When La8Ir4Ag [C2/m] is calculated with DFT-r2SCAN, the mean Bader basin volume (La) is 27.9 Å³, the mean Bader basin volume (Ir) is 35.7 Å³ and the mean Bader basin volume (Ag) is 39.2 Å³.
When Cu2Zn5 [C2/c] is calculated with DFT-r2SCAN, the mean Bader basin volume (Cu) is 13.0 Å³ and the mean Bader basin volume (Zn) is 13.1 Å³.
We ran DFT-r2SCAN on MgRh4Ir3 [C2/m] and found that its mean Bader basin volume (Mg) is 4.7 Å³, its mean Bader basin volume (Rh) is 14.5 Å³ and its mean Bader basin volume (Ir) is 16.6 Å³.
We ran DFT-r2SCAN on Y2Au5F21 [P2/c] and found that its mean Bader basin volume (Y) is 11.6 Å³, its mean Bader basin volume (Au) is 18.6 Å³ and its mean Bader basin volume (F) is 14.1 Å³.
We ran DFT-r2SCAN on ZnIn2 [I4/mcm] and found that its mean Bader basin volume (Zn) is 17.3 Å³ and its mean Bader basin volume (In) is 24.5 Å³.
We ran r2SCAN+rVV10 on La8As3Se4 [C2/m] and found that its mean Bader basin volume (La) is 26.3 Å³, its mean Bader basin volume (As) is 35.4 Å³ and its mean Bader basin volume (Se) is 33.0 Å³.
When BaWN3 [C2] is calculated with DFT-r2SCAN, the mean Bader basin volume (Ba) is 26.3 Å³, the mean Bader basin volume (W) is 13.6 Å³ and the mean Bader basin volume (N) is 17.3 Å³.
We ran DFT-r2SCAN on Si3As4 [P-43m] and found that its mean Bader basin volume (Si) is 15.2 Å³ and its mean Bader basin volume (As) is 26.4 Å³.
When Ca2Pd2Cu [Fdd2] is calculated with DFT-r2SCAN, the mean Bader basin volume (Ca) is 14.5 Å³, the mean Bader basin volume (Pd) is 26.7 Å³ and the mean Bader basin volume (Cu) is 20.8 Å³.
We ran DFT-r2SCAN on ordered MgGa0.8Al0.2 [P4/mmm] and found that its mean Bader basin volume (Mg) is 6.7 Å³, its mean Bader basin volume (Ga) is 29.9 Å³ and its mean Bader basin volume (Al) is 31.4 Å³.
We ran DFT-r2SCAN on Pb3Yb4O12 [P-1] and found that its mean Bader basin volume (Pb) is 14.3 Å³, its mean Bader basin volume (Yb) is 12.3 Å³ and its mean Bader basin volume (O) is 13.7 Å³.
We ran DFT-r2SCAN on K3CaMg2H9 [P-3m1] and found that its mean Bader basin volume (K) is 20.2 Å³, its mean Bader basin volume (Ca) is 13.9 Å³, its mean Bader basin volume (Mg) is 6.1 Å³ and its mean Bader basin volume (H) is 14.0 Å³.